First-principles data

Calculations on the scandium germanide ScGe₂ [Cmcm] (ε_biax = -2.4% in the (001) plane) with r²SCAN yield an average DOS within approximately ±0.2 eV of the Fermi level of 0.351 states/eV per atom, an energy difference ΔE with respect to the unstrained lattice of 11.26 meV atom⁻¹ and an average in-plane normal stress (+ tensile, − compressive) of -4.314 GPa.
With r2SCAN+rVV10, we obtain for MoV₂S₅Te [P3m1] an average DOS within approximately ±0.2 eV of the Fermi level of 0.252 states/eV per atom, a spin polarization ratio near the Fermi energy of -65.92 % and a highest spin moment of any atom of 0.934 μB.
With HSE06, we obtain for MgYIr2In2 [P-3m1] an average DOS within approximately ±0.2 eV of the Fermi level of 0.316 states/eV per atom, a Hill shear modulus of 27.90 GPa, an E_Hill of 76.82 GPa, an elastic stiffness c11 of 191.0 GPa, an elastic stiffness c12 of 154.6 GPa and an elastic stiffness c13 of 64.97 GPa.
With AM05+SOC, we obtain for 1T-VSe₂ (uniaxial strain ∥ [0001]: +2%) an average DOS within approximately ±0.2 eV of the Fermi level of 0.618 states/eV per atom, a highest spin moment of any atom of 0.630 μB and a maximum on-site orbital magnetic moment (absolute value) of 0.006 μB.